With r2SCAN+rVV10, we obtain for the TaP (001) (I41md)/LuMg (100) (Pm-3m) interface a Φ(TaP) − Φ(LuMg) of 1.31 eV.